Calculated properties

formula, space group, system, theory, remark, result, lab value
hexagonal MoSe2(0001) covered by cubic CeO2(111), -, -, r2SCAN+rVV10, -, work per unit area to separate the interface into two free surfaces 0.37 J/m²; shortest film–substrate distance 3.08 Å; interface dipole potential 0.03 eV, -
TiVPd2Si4, "P4/mmm, No. 123", -, r2SCAN, -, mean atomic volume 14 Å3/atom, -
LaZn, "Pm-3m, No. 221", using the LuZn cell parameters, PBEsol+SOC, -, mean density of states in a window of roughly ±0.2 eV centred on E_F 0.836 states/eV per atom; average electron speed at the Fermi level 5.691 10⁵ m/s, -
FeSbO4, I-4m2, -, r2SCAN+U, -, "rate of change of the band gap with pressure 33.8 meV/GPa; calculated band gap volume deformation potential -5.50 eV; calculated direct band gap deformation potential ∂E_g,dir/∂ln V -5.58 eV; volume scaling exponent of the magnetic moment 0.10; K 162 GPa", -
SrMgO4, "C2, No. 5", "+1.5% (100) biaxial strain, out-of-plane dimension fixed", HSE06+BSE, -, binding energy of the lowest zero-momentum exciton 2.266 eV; energy of the first bright exciton 4.604 eV; photon energy at which the absorption coefficient reaches 10 μm⁻¹ 4.539 eV; 589 nm reflectivity 8.980 %; optical constant n at 589 nm 1.856, -
PbCl2-type BaBrCl, Pnma, -, r2SCAN+rVV10, -, crystal density 4.33 g/cc; decomposition energy ΔE_d (compound minus competing phases) 82 meV/atom; E_coh 4.42 eV per atom, BaBrCl (Pnma): density = 4.5 g/cm³ (Eu-doped)
MgZnSSe, R3m, -, PBEsol, -, ΔE_f -1.0 eV per atom, -
Mg2InWO6, "P1, No. 1", -, r2SCAN+U and HSE06, signs depend on the cell's orientation, piezoelectric stress constant (e31) -0.18 C m⁻²; piezoelectric stress constant (e32) -0.19 C m⁻²; piezoelectric stress constant (e33) -0.36 C m⁻²; piezoelectric stress constant (e34) 0.06 C m⁻²; piezoelectric stress constant (e35) 0.44 C m⁻²; piezoelectric stress constant (e36) -0.29 C m⁻², -